DFT results

Q: What does AMSET without the carriers' screening of phonons (r2SCAN's bands fitted to HSE06's, with spin-orbit coupling) give for chalcopyrite CdSiSb2?
A: The mobility of holes at 600 K by AMSET is 310 cm²/(V s), the Seebeck coefficient with 10¹⁹ holes per cm³ at 600 K by AMSET is 278 μV/K, the mobility of holes at 600 K by AMSET along the second-best axis is 280 cm²/(V s), the rate at which polar phonons scatter holes in the pure crystal at 600 K is 16.7 per ps, the share of polar phonons in the pure crystal's scattering of holes at 600 K is 85 % and the conductivity with 10¹⁹ holes per cm³ at 600 K by AMSET is 279 S/cm.

Q: What does AMSET without the carriers' screening of phonons (r2SCAN's bands fitted to HSE06's, with spin-orbit coupling) give for Li2PtO2 (Immm)?
A: The mobility of holes at 600 K by AMSET is 2 cm²/(V s), the peak power factor with holes at 600 K by AMSET is 5.9 μW/(cm K²), the Seebeck coefficient with 10¹⁹ holes per cm³ at 600 K by AMSET is 555 μV/K, the peak figure of merit with holes at 600 K for an assumed lattice is 0.31, the mobility of holes at 600 K by AMSET along the second-best axis is 2 cm²/(V s) and the rate at which polar phonons scatter holes in the pure crystal at 600 K is 405.3 per ps.

Task: estimate the AMSET without the carriers' screening of phonons (r2SCAN's bands fitted to HSE06's, with spin-orbit coupling) result for Cd4Sb3As (P2_1) (temperature: 600, bands: hse06, carriers: holes, doping: 19).
Answer: mobility of holes at 600 K by AMSET 119 cm²/(V s), mobility of holes at 600 K by AMSET along the second-best axis 105 cm²/(V s), share of polar phonons in the pure crystal's scattering of holes at 600 K 97 %, rate at which polar phonons scatter holes in the pure crystal at 600 K 47.0 per ps, mobility with 10¹⁹ holes per cm³ at 600 K by AMSET 103 cm²/(V s) and conductivity with 10¹⁹ holes per cm³ at 600 K by AMSET 166 S/cm